| Formula | Symmetry | Method | Result |
|---|---|---|---|
| tetragonal K2Zn5Sb4 | No. 121 | r2SCAN | volume per atom 26 Å³ per atom |
| tetragonal Ba2Ca2P2O | No. 139 | r²SCAN+rVV10 | magnetization M 0.0 μ_B/atom |